Simulation summary

- tetragonal BePt2Fe (P4/mmm): r²SCAN magnetisation μ_0M 0.83 T, spin polarization P at the Fermi energy -32 %